Computed values

Q: What does HSE06 give for chlorine substituting for sulfur (Cl_{S}) in SnS2 (space group Fd-3m)?
A: The (+1/0) donor level above the valence band is 2.03 eV and the (+1/0) donor level below the conduction band is 0.04 eV.

Q: What does HSE06 give for a copper self-interstitial (Cu_{i}) in Zr7Cu4S16 (space group R3m)?
A: The (+1/0) donor level above the valence band is 1.09 eV and the (+1/0) donor level below the conduction band is 0.00 eV.

Task: estimate the HSE06 result for As on Ga's site in amorphous InGaZnO4 (mean over sites) (remark: this method failed its lab check; a learned potential made the glass).
Answer: (+1/0) donor level above the valence band 1.50 eV, (+1/0) donor level below the conduction band 1.25 eV, (+2/0) transition level above the valence band 2.37 eV and (+2/0) transition level below the conduction band 0.32 eV

Q: What does HSE06 give for a tantalum self-interstitial (Ta_{i}) in corundum-type Ta2Mg4O9?
A: The (0/-1) acceptor level above the valence band is 5.18 eV and the (0/-1) acceptor level below the conduction band is 0.86 eV.